Calculated properties

Formula & Space group & System & Theory & Result \\
\hline
In6BiSbTe4 & C2/m & - & DFT-PBEsol & lowest Γ-point phonon frequency excluding acoustic modes (imaginary reported as negative) 30.30 cm⁻¹ \\
trigonal Lu₂AlGaW₂O₁₂ & P3̄ & - & PET-OMAD-S (machine-learned potential) & lowest Γ-point phonon frequency excluding acoustic modes (imaginary reported as negative) 87.09 cm⁻¹ \\
tetragonal Ta₂NbW₅ & P4̄m2 & - & DFT-PBEsol & lowest Γ-point phonon frequency excluding acoustic modes (imaginary reported as negative) 120.8 cm⁻¹; phonon resistivity ρph perpendicular to c at T = 300 K 4.273 μΩ·cm; phonon-limited resistivity along the c axis at 300 K 4.312 μΩ·cm; e-ph coupling constant 0.208; electronic mean free path at T = 300 K 20.52 nm \\
ε-indium(II) selenide & P6̄m2 & +1.12% shear strain between [1-100] and [0001] & r2SCAN+D3(BJ) & lowest Γ-point phonon frequency excluding acoustic modes (imaginary reported as negative) 17.34 cm⁻¹ \\
tetragonal SrHg₂Mg₂ & I4/mmm & - & DFT (r2SCAN) & lowest Γ-point phonon frequency excluding acoustic modes (imaginary reported as negative) 49.48 cm⁻¹ \\